Computed values

compound & space group & case & functional & remark & result \\
\hline
Mg$_{30}$NiCrO$_{32}$ & #123 & - & r2SCAN+U & - & mean Bader basin volume V$_{Bader}$ of Mg 4.5 Å^3; mean Bader basin volume V$_{Bader}$ of Ni 8.8 Å^3; mean Bader basin volume V$_{Bader}$ of Cr 9.2 Å^3; mean Bader basin volume V$_{Bader}$ of O 13.9 Å^3 \\
ZrNb$_3$Co$_8$ & #156 & - & r2SCAN & - & plasma frequency 2.43 eV; square root of the mean-square Fermi velocity 1.95 ×10⁵ m/s; ρλ 17.9 ×10⁻¹⁶ Ω m²; minimum unscreened plasma frequency 2.11 eV; highest plasma frequency ω$_p$ in any direction 2.57 eV; ρ × λ (best axis) 16.5 ×10⁻¹⁶ Ω m² \\
Li$_2$TmScSe$_4$ & #10 & - & r2SCAN & - & minimum Sc–Se interatomic distance 2.73 Å; minimum Li–Se interatomic distance 2.77 Å; minimum Tm–Se interatomic distance 2.79 Å \\
KFeIrO$_6$ & #5 & - & r2SCAN+U & - & EFG V$_{zz}$ (K) -1.36 ×10²¹ V/m²; (V$_{xx}$ − V$_{yy}$)/V$_{zz}$ at the K site 0.34; unsigned quadrupole coupling constant (QCC) of K 1.98 MHz; frequency of the uppermost K NQR line 1.01 MHz; EFG V$_{zz}$ (Fe) 5.50 ×10²¹ V/m²; (V$_{xx}$ − V$_{yy}$)/V$_{zz}$ at the Fe site 0.40 \\
NiAs-type CrSb & P63/mmc & 121Sb Mössbauer spectrum & r2SCAN & - & antimony isomer shift referenced to InSb 0.84 mm/s; quadrupole coupling eQV_zz at the Sb site -3.10 mm/s; EFG V$_{zz}$ (Sb) 7.07 ×10²¹ V/m²; (V$_{xx}$ − V$_{yy}$)/V$_{zz}$ at the Sb site 0.00 \\
Pt$_3$CuZn$_2$ & #123 & - & r2SCAN & - & EFG V$_{zz}$ (Cu) -0.46 ×10²¹ V/m²; (V$_{xx}$ − V$_{yy}$)/V$_{zz}$ at the Cu site 0.00; unsigned quadrupole coupling constant (QCC) of Cu 2.43 MHz; frequency of the uppermost Cu NQR line 1.22 MHz; EFG V$_{zz}$ (Zn) -2.41 ×10²¹ V/m²; (V$_{xx}$ − V$_{yy}$)/V$_{zz}$ at the Zn site 0.00 \\
Ag$_2$AsS$_2$ & #7 & - & HSE06 & - & theoretical E$_g$ (direct) 1.38 eV; theoretical fundamental gap including spin–orbit effects 1.35 eV \\
corundum-type In$_2$S$_3$ & - & interstitial S (S$_\text{i}$) & r2SCAN with HSE06 band edges & further charges may be stable & ZPL (e⁻ capture at q = +3) 0.78 eV; lattice relaxation energy for electron capture by the +3 charge state 0.39 eV; vertical emission energy for radiative electron capture by the +3 state 0.39 eV; free-to-bound emission linewidth at 300 K (electron capture in charge state +3) 0.35 eV \\